DFT results

AuZr3O (Cmcm, orthorhombic) was studied in DFT (r2SCAN), where its formation energy equals -1.45 eV/atom. Within SCAN+rVV10, MnCdSSe (Pmm2, orthorhombic) (spins ferromagnetic) (remark: doubtful: it includes the strain energy of another functional's geometry) is found to have a formation energy of -0.82 eV/atom. Bi2RhNi (P-3m1, trigonal) was studied in DFT (r2SCAN), where its formation energy equals -0.08 eV/atom. Within r2SCAN+U, Na2CoFeF8 (Cmmm) is found to have a formation energy of -2.62 eV/atom. USm2Se5 (Pnma, orthorhombic) was studied in r2SCAN+rVV10, where its formation energy equals -1.97 eV/atom. Within vdW-DF3-opt2, ZnSc2S4 (Fd-3m) is found to have a formation energy of -1.70 eV/atom. Ni7Y14CsSi7Cl14 (P-6, hexagonal) was studied in r2SCAN+rVV10, where its formation energy equals -1.70 eV/atom. Within DFT (r2SCAN), Cu2CoSc5 (Pbam, orthorhombic) is found to have a formation energy of -0.17 eV/atom. Within BEEF-vdW, CdCa3BaTe5 (Cm, monoclinic) is found to have a formation energy of -1.40 eV/atom. AlRu5Ti4 (P4/mmm, tetragonal) was studied in PET-OMat-S (machine-learned potential), where its formation energy equals -0.76 eV/atom. Within RPA@r2SCAN, Mg2AlBiO6 (R3) is found to have a formation energy of -2.39 eV/atom. Within r2SCAN+U, UGaTlBr6 (P-31c, trigonal) is found to have a formation energy of -1.25 eV/atom. Within DFT-PBEsol, Ni3Zr2Si4 (P-3m1, trigonal) is found to have a formation energy of -0.48 eV/atom. monoclinic Cu2SiS3 was studied in DFT (LDA) (remark: doubtful: it includes the strain energy of another functional's geometry), where its formation energy equals -0.58 eV/atom. Within optB86b-vdW, Ca5OSe4 (I-4m2, tetragonal) (remark: doubtful: it includes the strain energy of another functional's geometry) is found to have a formation energy of -2.04 eV/atom. Within DFT (r2SCAN), AlNi5Y (Pnma, orthorhombic) is found to have a formation energy of -0.40 eV/atom. Within DFT (r2SCAN), RhNi3Y4 (Pmm2, orthorhombic) is found to have a formation energy of -0.49 eV/atom. SnIn2Ni3 (P6/mmm, hexagonal) was studied in MACE-MPA-0 (machine-learned potential), where its formation energy equals -0.22 eV/atom. Ti3MgSe6 (C2/m, monoclinic) was studied in r2SCAN+rVV10, where its formation energy equals -1.35 eV/atom. Within DFT (r2SCAN), TaNbCN (R-3m) is found to have a formation energy of -0.96 eV/atom. PbOsSc2 (P4/mmm, tetragonal) was studied in r2SCAN+rVV10, where its formation energy equals -0.52 eV/atom. Sn2InSc (P4/mmm, tetragonal) was studied in DFT (r2SCAN), where its formation energy equals -0.28 eV/atom. Within WC, W6TaHf2 (C2/m, monoclinic) (remark: doubtful: it includes the strain energy of another functional's geometry) is found to have a formation energy of 0.01 eV/atom. Within PET-MAD-S 1.6 (machine-learned potential), Sr2LiNa3Se4 (Cm, monoclinic) is found to have a formation energy of -1.72 eV/atom. Within DFT (r2SCAN), Pt2Sc5Sb (I4/mcm, tetragonal) is found to have a formation energy of -1.04 eV/atom. Ca4P6O19 (P-1, triclinic) was studied in DFT (r2SCAN), where its formation energy equals -2.83 eV/atom. HfZr4 (Imma) was studied in DFT (r2SCAN), where its formation energy equals 0.04 eV/atom. Within DFT (r2SCAN), Zr6Ti12O (R-3m) is found to have a formation energy of -0.26 eV/atom. SnHg2Se4 (I-4, tetragonal) was studied in r2SCAN+rVV10, where its formation energy equals -0.32 eV/atom. Within DFT (r2SCAN), MoCeSrN4 (P21/m, monoclinic) is found to have a formation energy of -1.09 eV/atom. RbTlCu2I4 (I222) was studied in r2SCAN+rVV10, where its formation energy equals -0.62 eV/atom. ordered K0.6Na0.4Br (I4/mmm, tetragonal) was studied in rSCAN (remark: doubtful: it includes the strain energy of another functional's geometry), where its formation energy equals -1.94 eV/atom.